Calculated properties

According to r²SCAN, PdCu2Al (space group #123) has a lowest optical phonon at the zone centre (negative if imaginary) of 141.7 cm⁻¹, a mean linear thermal expansion coefficient at 300 K of 13.13 10⁻⁶/K, a mean Grüneisen parameter at 300 K of 2.135, a heat capacity at constant pressure at 300 K of 96.60 J/(mol K) and an entropy at 298.15 K of 127.60 J/(mol K).

According to PBEsol+DMFT, Ti4GaSi (space group I422) has an electronic heat capacity coefficient γ of 14.598 mJ/(mol K²).

According to PBEsol+DMFT, Fe6CGe2 (space group P-62m) has an electronic heat capacity coefficient γ of 198.81 mJ/(mol K²).

According to r²SCAN, Y6Rh2S (space group #14) has an energy above hull of 60 meV/atom, a cohesive energy of 5.19 eV/atom, a states at Fermi level of 0.91 per eV per atom, an unenhanced Sommerfeld coefficient of 19.35 mJ/(mol K²) and a density of 5.48 g/cm³.